DFT results

MoN2W (P-3m1, No. 164) was studied in PET-OMat-S (machine-learned potential), where its cell volume equals 40.50 Å³, its number of formula units Z equals 1 and its volume per atom equals 10.12 Å³.

Cu2HgSSe3Sn (Cm, No. 8) was studied in r2SCAN, where its cell volume equals 380.8 Å³, its number of atoms in the cell equals 16 and its volume per atom equals 23.80 Å³.

MoSTe (R3m) was studied in LDA, where its unit cell volume (hexagonal axes, 9 atoms) equals 179.9 Å³.

Within r2SCAN, Ag4HfNbSc2 (Pmm2, No. 25) is found to have a volume of the conventional unit cell of 151.4 Å³, a number of formula units Z of 1 and a volume per atom of 18.92 Å³.

CuS2Sc (I-42d, No. 122) was studied in PET-MAD-S 1.6+D3(BJ) (machine-learned potential), where its unit cell volume equals 327.6 Å³, its number of atoms in the cell equals 16 and its volume per atom equals 20.47 Å³.

HfNiPd (Amm2, No. 38) was studied in r2SCAN, where its cell volume (Z = 4) equals 184.1 Å³ and its volume per atom equals 15.34 Å³.

Within PBEsol+D3, H3LiOS (C2/m, No. 12) is found to have a cell volume of 252.2 Å³ and a number of atoms in the cell of 24.

C2CrMoVW (P4mm, No. 99) was studied in vdW-DF3-opt1, where its cell volume equals 65.79 Å³ and its number of formula units Z equals 1.

Within r2SCAN, AlCu6Ge (P4/mmm, No. 123) is found to have a volume of the conventional unit cell of 97.53 Å³, a number of atoms in the cell of 8 and a volume per atom of 12.19 Å³.

W2IrPt (Cmmm) was studied in LDA, where its unit cell volume (Z = 2) equals 116.8 Å³.

Within r2SCAN, HfZrW2Mo2 (Imm2) is found to have a unit cell volume of 218.9 Å³ and a number of formula units Z of 2.

Within r2SCAN, La2Se5Sn (Pbam, No. 55) is found to have a unit cell volume of 414.7 Å³, a number of formula units Z of 2 and a volume per atom of 25.92 Å³.

Within MACE-MPA-0 (machine-learned potential), InMo3Se3 (P6_3/m, No. 176) is found to have a unit cell volume (14 atoms) of 321.9 Å³.

HfO6Sr2Ti (I4/m, No. 87) was studied in PBE, where its unit cell volume equals 261.1 Å³, its number of formula units Z equals 2 and its volume per atom equals 13.05 Å³.

Al4HgSSb4 (R3m, No. 160) was studied in PET-OMat-S (machine-learned potential), where its cell volume V (hexagonal axes, Z = 3) equals 888.7 Å³.

Within PBEsol, CuZn7 (Fmmm, No. 69) is found to have a conventional cell volume (Z = 4) of 434.8 Å³ and a volume per atom of 13.59 Å³.

Within HSE06, CrCu2NSc (P4/mmm, No. 123) (remark: doubtful) is found to have a volume of the unit cell of 66.91 Å³ and a number of atoms in the cell of 5.

K2PtSe2 (Immm) was studied in r2SCAN, where its cell volume V equals 270.7 Å³, its number of atoms in the cell equals 10 and its volume per atom equals 27.07 Å³.

TiO (titanium(II) oxide) (P-6m2, No. 187) was studied in CHGNet 0.3.0 (machine-learned potential), where its cell volume V (2 atoms) equals 19.49 Å³.

Within r2SCAN, In2Se3 (diindium triselenide) (R3m, No. 160) is found to have a unit cell volume (hexagonal axes) of 424.8 Å³, a number of formula units Z of 3 and a volume per atom of 28.32 Å³.

WMoO5 (P21/c) was studied in r2SCAN+rVV10, where its unit cell volume (Z = 4) equals 320.9 Å³.

Within PBE, CoPd3Ni2 (Amm2) is found to have a volume of the unit cell of 160.1 Å³ and a number of atoms in the cell of 12.

Within r2SCAN, BCTa2W (Cmcm, No. 63) is found to have a cell volume V (20 atoms) of 247.8 Å³ and a volume per atom of 12.39 Å³.

Within PBE+U, F9Fe2K3Li (P4/mmm, No. 123) is found to have a cell volume of 218.4 Å³, a number of formula units Z of 1 and a volume per atom of 14.56 Å³.

Within r2SCAN, Co11SmTi (Imm2, No. 44) is found to have a volume of the unit cell of 326.0 Å³, a number of atoms in the cell of 26 and a volume per atom of 12.54 Å³.

Within revTPSS, AgAuSn (F-43m) is found to have a unit cell volume (Z = 4) of 261.6 Å³ and a volume per atom of 21.80 Å³.

Within MACE-MPA-0 (machine-learned potential), NaBiO2 (C2/c) is found to have a unit cell volume (Z = 4) of 255.3 Å³.

tetragonal silver indium diselenide was studied in PET-OMAD-S (machine-learned potential), where its cell volume V (16 atoms) equals 436.9 Å³.

Within PBEsol, Ni6Zn3In (P21/m) is found to have a cell volume V of 238.0 Å³, a number of formula units Z of 2 and a volume per atom of 11.90 Å³.

Within rev-vdW-DF2, BiGaGe2S5 (P3m1, No. 156) is found to have a unit cell volume of 191.0 Å³ and a number of formula units Z of 1.

AlCd8 (I4/mmm, No. 139) was studied in SevenNet-l3i5 (machine-learned potential), where its cell volume V (Z = 2) equals 399.2 Å³.

Within r2SCAN, Nd2Pt2Th (R-3, No. 148) is found to have a volume of the unit cell (hexagonal axes) of 1195 Å³ and a number of formula units Z of 9.